We ran DFT-LDA on CsO₈RbS₂Sr in R3m and found that its volume of the conventional unit cell (hexagonal axes) is 564.7 Å³ and its number of formula units Z is 3.
We ran DFT (PBEsol) on Al₂GaIn₂P₅ in R3m and found that its volume of the conventional unit cell (hexagonal axes) is 668.3 Å³, its number of formula units Z is 3 and its volume per atom is 22.28 Å³.
We ran DFT (PBEsol) on Al₃NiRu in Cmmm and found that its volume of the conventional unit cell is 261.7 Å³, its number of formula units Z is 4 and its volume per atom is 13.09 Å³.
We ran r2SCAN+rVV10 on Ag₂GeSe₄Sr in I222 and found that its volume of the conventional unit cell (16 atoms) is 401.8 Å³ and its volume per atom is 25.11 Å³.
When L12 Pd₃Sn is calculated with PET-OMAD-S (machine-learned potential), the volume of the conventional unit cell is 62.67 Å³ and the number of atoms in the cell is 4.
We ran r2SCAN meta-GGA on GaNb₆Pd in P3 and found that its volume of the conventional unit cell (Z = 3) is 412.4 Å³ and its volume per atom is 17.19 Å³.
We ran PBE+D3(BJ) on In₄S₂SeTe in Cm and found that its volume of the conventional unit cell is 472.1 Å³ and its number of atoms in the cell is 16.
We ran DFT (PBEsol) on Be₃Ge₄MgP₈ in C2 and found that its volume of the conventional unit cell is 589.0 Å³ and its number of formula units Z is 2.
We ran Stillinger-Weber (force field) on Cd4Zn2Se2Te3S in P1 and found that its volume of the conventional unit cell is 339.7 Å³ and its number of atoms in the cell is 12.
When AuCsTe₂ in Cmcm is calculated with HSE06 hybrid DFT, the volume of the conventional unit cell (16 atoms) is 837.4 Å³ and the volume per atom is 52.34 Å³.
When MgS₂SeTeZn₃ in Pm is calculated with DFT (PBEsol), the volume of the conventional unit cell is 182.8 Å³ and the number of formula units Z is 1.
We ran r2SCAN meta-GGA on Cs3In3Sb2 in R-3m and found that its volume of the conventional unit cell (hexagonal axes, 24 atoms) is 939.1 Å³.
When rock-salt MgS in Fm-3m is calculated with PET-OMat-S (machine-learned potential), the volume of the conventional unit cell (Z = 4) is 142.7 Å³ and the volume per atom is 17.84 Å³.
When CdF₆Sn in R-3 is calculated with DFT (PBEsol) (remark: doubtful), the volume of the conventional unit cell (hexagonal axes) is 364.7 Å³, the number of formula units Z is 3 and the volume per atom is 15.20 Å³.
When O₂SSc₂ in P-3m1 is calculated with MACE-MPA-0 (machine-learned potential), the volume of the conventional unit cell is 69.01 Å³, the number of formula units Z is 1 and the volume per atom is 13.80 Å³.
We ran MS0 on Au₂Cu₂LiZr in Imm2 and found that its volume of the conventional unit cell is 188.1 Å³ and its number of atoms in the cell is 12.